Calculated properties

* Al2TiN3 (aluminum titanium nitride) (Cmmm): DFT-PBEsol unit cell volume 209.5 Å³, number of formula units Z 4
* Ba2(SO4)2·H2O (P21): DFT-r2SCAN unit cell volume 405.9 Å³, number of formula units Z 2
* LaBiO3 (lanthanum bismuth oxide) (Pnma): MACE-MPA-0 (machine-learned potential) unit cell volume (20 atoms) 348.4 Å³, volume per atom 17.42 Å³
* NaCu4S2O2 (P3m1): DFT-PBEsol unit-cell volume 122.9 Å³, number of atoms in the cell 9
* SbSe2 (C2/c): DFT-PBEsol volume of the conventional unit cell (24 atoms) 660.9 Å³
* rocksalt ZrN (Fm-3m): DFT-PBEsol unit cell volume (8 atoms) 94.47 Å³
* Mg3Ga3N5 (R3m): DFT-HSE06 cell volume (hexagonal axes, 33 atoms) 388.4 Å³
* goethite (HFeO2): SevenNet-0 (machine-learned potential) unit-cell volume (16 atoms) 142.2 Å³, volume per atom 8.891 Å³
* HfPdSi (hafnium palladium silicide) (F-43m): DFT (LDA) conventional cell volume 212.0 Å³, number of atoms in the cell 12
* Pb2SnI6 (lead tin iodide) (C2/m): rVV10 cell volume 766.3 Å³, number of formula units Z 2
* intermetallic Sr2IrAl2 (C2/m): DFT-HSE06 unit cell volume 535.3 Å³, number of atoms in the cell 20, volume per atom 26.76 Å³
* CdHg4S5 (cadmium mercury sulfide) (R3m): DFT-PBE unit-cell volume (hexagonal axes) 813.4 Å³, number of formula units Z 3
* Ni2GeTe5 (P3m1): r2SCAN+rVV10 unit cell volume 1910 Å³, number of atoms in the cell 80, volume per atom 23.87 Å³
* HgAg2SF2 (Cmcm): DFT-r2SCAN conventional cell volume 456.5 Å³, number of atoms in the cell 24
* intermetallic PtZn7 (Fm-3m): WC conventional cell volume (32 atoms) 434.2 Å³
* intermetallic KCo2Zn9 (P6/mmm): DFT (LDA) unit cell volume 194.6 Å³, number of formula units Z 1, volume per atom 16.21 Å³
* Sn3N4 (I-43d): DFT-PBEsol volume of the unit cell (28 atoms) 409.5 Å³
* HfZrNbN3 (hafnium zirconium niobium nitride) (Imm2): DFT-PBEsol volume of the unit cell 134.6 Å³, number of formula units Z 2
* Ga4Al2PAs5 (R3): DFT-r2SCAN unit cell volume (hexagonal axes, Z = 3) 804.9 Å³
* KBaZrNbO6 (F-43m): DFT-r2SCAN cell volume V (40 atoms) 554.4 Å³, volume per atom 13.86 Å³
* Sr3Cd2SnGe (Imm2): DFT-PBEsol volume of the unit cell (14 atoms) 429.7 Å³, volume per atom 30.69 Å³
* ZnCu2SiSeS3 (Cm): DFT-r2SCAN conventional cell volume (Z = 2) 298.2 Å³
* Cs2Na2HfO4 (cesium sodium hafnium oxide) (Ibam): r2SCAN+rVV10 unit cell volume (Z = 4) 712.1 Å³
* BiSbTe3 (Cc): DFT-PBE cell volume V 714.4 Å³, number of formula units Z 4
* intermetallic TiTaCo4Ir2 (Pmm2): PET-OMat-S (machine-learned potential) unit cell volume (Z = 1) 103.2 Å³
* Zn2AuAlS4 (zinc gold aluminum sulfide) (R-3m): DFT-r2SCAN conventional cell volume (hexagonal axes) 474.5 Å³, number of formula units Z 3
* intermetallic AuCuSn2 (P-3m1): SevenNet-l3i5 (machine-learned potential) unit-cell volume 85.72 Å³, number of formula units Z 1, volume per atom 21.43 Å³
* intermetallic Ta7W (C2/m): EAM (force field) unit cell volume (16 atoms) 283.0 Å³, volume per atom 17.69 Å³
* NaAlSe2 (sodium aluminum selenide) (C2/m): DFT-HSE06 unit cell volume 501.5 Å³, number of formula units Z 4
* AuCu3-type Pd3La: DFT-PBE volume of the unit cell (4 atoms) 76.96 Å³, volume per atom 19.24 Å³
* monoclinic CoGe: PET-OMat-S (machine-learned potential) unit cell volume 214.3 Å³, number of formula units Z 8
* α′-FeCo: mBEEF cell volume (Z = 1) 22.76 Å³, volume per atom 11.38 Å³